Simulation summary

We ran r2SCAN+rVV10 shifted to the HSE06 gap on Cs2AgCl2F2 (space group Cmce) and found that its computed onset–gap separation (E_onset − E_gap) is 0.82 eV, its direct absorption onset at α = 10 μm⁻¹ is 2.89 eV, its direct absorption coefficient at 589 nm is 0.00 per μm and its ideal PCE at 0.5 μm absorber thickness (direct transitions only) is 4.1 %.

When Bi3Se2S2Cl (space group C2/m) is calculated with r2SCAN shifted to the HSE06 gap with spin–orbit coupling, the computed onset–gap separation (E_onset − E_gap) is 0.39 eV, the direct absorption onset at α = 10 μm⁻¹ is 1.15 eV, the direct absorption coefficient at 589 nm is 35 per μm and the ideal PCE at 0.5 μm absorber thickness (direct transitions only) is 5.7 %.